Formula & Space group & Method & Superconducting transition temperature from anisotropic Eliashberg theory with the r2SCAN functional [K] & measured \\
\hline
PdH & No. 55 & anisotropic Eliashberg theory in r2SCAN & 0.2 & PdH (Fm-3m): superconducting temperature 8.8 K \\